DFT results

Compound  Space group  Method  Result
InGa4AlSb6  Cm  HSE06  conventional cell volume 718.1 Å³; number of atoms in the cell 24
BaSrTiSnO6  I-4  MACE-MPA-0 (machine-learned potential)  conventional cell volume (20 atoms) 267.3 Å³; volume per atom 13.36 Å³
rhombohedral graphite (carbon)  R-3m, no. 166  r²SCAN+rVV10  conventional cell volume (hexagonal axes, 6 atoms) 52.27 Å³
Ca2Zr5N8  C2/m  r2SCAN  conventional cell volume 412.2 Å³; number of atoms in the cell 30
monoclinic Al<sub>12</sub>Zr<sub>35</sub>N<sub>25</sub>  C2/m, no. 12  PBEsol  conventional cell volume 2010 Å³; number of atoms in the cell 144
cubic RbNa  Pm-3m, no. 221  PBEsol  conventional cell volume 117.1 Å³; number of formula units Z 1
cubic LaIr  Pm-3m, no. 221  PBE  conventional cell volume (Z = 1) 46.52 Å³
triclinic BaLa<sub>2</sub>Ga<sub>2</sub>As<sub>4</sub>  P-1, no. 2  r2SCAN  conventional cell volume (18 atoms) 503.1 Å³
rhombohedral VHfTaSe<sub>6</sub>  R3, no. 146  PBE+D3(BJ)  conventional cell volume (hexagonal axes, Z = 3) 582.6 Å³
orthorhombic SrAuOBr  Cmcm, no. 63  PBE  conventional cell volume (Z = 4) 433.8 Å³
tetragonal PdNi<sub>2</sub>Si<sub>2</sub>  P4/mbm, no. 127  HSE06  conventional cell volume 118.6 Å³; number of atoms in the cell 10
monoclinic Sc<sub>6</sub>Hf<sub>4</sub>C<sub>8</sub>Sb  P2/m, no. 10  r2SCAN  conventional cell volume (19 atoms) 290.5 Å³
monoclinic Ba<sub>6</sub>ZnIn<sub>3</sub>  P2<sub>1</sub>/m, no. 11  r2SCAN  conventional cell volume (Z = 2) 803.4 Å³
orthorhombic RbO<sub>2</sub>Cl  Cmcm, no. 63  LDA  conventional cell volume 285.8 Å³; number of atoms in the cell 16
Zr3O  R-3c  r2SCAN  conventional cell volume (hexagonal axes, Z = 6) 431.8 Å³
tetragonal Sc<sub>2</sub>Co  I4/mcm, no. 140  PBE  conventional cell volume (Z = 4) 223.7 Å³; volume per atom 18.64 Å³
tetragonal BeCu<sub>2</sub>GeS<sub>4</sub>  I-4, no. 82  r2SCAN  conventional cell volume 274.1 Å³; number of atoms in the cell 16
RuCo2PdSi8  R3m  PBE  conventional cell volume (hexagonal axes) 511.3 Å³; number of atoms in the cell 36
tetragonal Sn<sub>2</sub>ZrTiO<sub>6</sub>  P4/mmm, no. 123  PBEsol  conventional cell volume 129.9 Å³; number of formula units Z 1; volume per atom 12.99 Å³
Cs3Mn2F9  P63/mmc  PBE+U  conventional cell volume (Z = 2) 555.8 Å³
Ta2Mo3Co3  Amm2  PBE  conventional cell volume (16 atoms) 232.0 Å³
tetragonal MgScTi<sub>4</sub>Ni<sub>6</sub>  I4/mmm, no. 139  PBEsol  conventional cell volume (Z = 2) 329.7 Å³
rhombohedral SiClF<sub>3</sub> (trifluorochlorosilane)  R3m, no. 160  r2SCAN  conventional cell volume (hexagonal axes, Z = 3) 322.7 Å³
orthorhombic TiNb<sub>2</sub>B<sub>4</sub>  Immm, no. 71  r2SCAN  conventional cell volume 142.7 Å³; number of atoms in the cell 14
orthorhombic TaVB<sub>4</sub>  Pmma, no. 51  r2SCAN  conventional cell volume 102.1 Å³; number of atoms in the cell 12
hexagonal ScBC  P-6m2, no. 187  r²SCAN+rVV10  conventional cell volume 26.70 Å³; number of atoms in the cell 3
trigonal Pb<sub>5</sub>Ge<sub>7</sub>  P3, no. 143  PET-OMAD-S (machine-learned potential)  conventional cell volume (Z = 1) 360.0 Å³
cubic BeZn<sub>3</sub>Se<sub>4</sub>  P-43m, no. 215  PET-OMAD-S (machine-learned potential)  conventional cell volume (8 atoms) 167.2 Å³
rock-salt niobium(IV) carbide  Fm-3m, no. 225  SevenNet-l3i5 (machine-learned potential)  conventional cell volume (8 atoms) 91.46 Å³
BeInAlTe4  I-4  r2SCAN  conventional cell volume 435.7 Å³; number of atoms in the cell 14; volume per atom 31.12 Å³
MgCd2Te3  P-3m1  PET-OMAD-S (machine-learned potential)  conventional cell volume (Z = 1) 159.6 Å³
rhombohedral Ge<sub>4</sub>C  R3m, no. 160  r²SCAN+SOC  conventional cell volume (hexagonal axes, Z = 6) 552.1 Å³